Computed values

| Crystal | Space group | Functional | Result |
|---|---|---|---|
| Mg₂Zn₃CdO₆ | P1 | r2SCAN meta-GGA | unit cell volume (12 atoms) 149.4 Å³ |
| rutile germanium dioxide | - | DFT (PBE) | unit cell volume 58.56 Å³; number of atoms in the cell 6 |
| KPb₃(B₃O₆)(SO₄)₂ | P3 | r²SCAN+rVV10 | cell volume 335.6 Å³; number of atoms in the cell 23 |
| AlCl₃ (aluminum chloride) | Pm3̄m | r2SCAN meta-GGA | unit cell volume (4 atoms) 100.2 Å³; volume per atom 25.05 Å³ |
| MnCo2Ga4 | P4/mmm | r2SCAN meta-GGA | cell volume V 93.31 Å³; number of atoms in the cell 7 |
| HfZr2SnS8 | I-4 | PET-MAD-S 1.6 (machine-learned potential) | cell volume 504.0 Å³; number of formula units Z 2; volume per atom 21.00 Å³ |
| CuAu-I ordered In₀.₅Ga₀.₅As | - | r2SCAN meta-GGA | unit cell volume 102.2 Å³; number of atoms in the cell 4 |
| LaNiBP | P4/nmm | DFT (PBEsol) | conventional cell volume (8 atoms) 128.0 Å³ |